Within DFT (PBEsol), Y4SbP2Se in P2/m (on the lattice of Y4AsP2Se) is found to have an electronic DOS in a window of about ±0.2 eV centered on the Fermi energy of 0.235 states/eV per atom.
Ag2Zn4AlSi in P-6m2 was studied in r2SCAN+SOC, where its electronic DOS in a window of about ±0.2 eV centered on the Fermi energy equals 0.281 states/eV per atom.
V3Al4 in Immm was studied in DFT (PBEsol), where its electronic DOS in a window of about ±0.2 eV centered on the Fermi energy equals 0.807 states/eV per atom.
Cr₂Ir₃Pt₃ in Fmmm, No. 69 was studied in DFT (PBEsol), where its electronic DOS in a window of about ±0.2 eV centered on the Fermi energy equals 0.941 states/eV per atom, its spin polarisation in the vicinity of the Fermi level equals 52.16 %, its arithmetic mean of the Voigt and Reuss shear moduli equals 179.6 GPa, its polycrystalline Young's modulus (Hill) equals 450.4 GPa, its largest atomic spin magnetic moment equals 2.211 Bohr magnetons and its ν (Hill average) equals 0.254.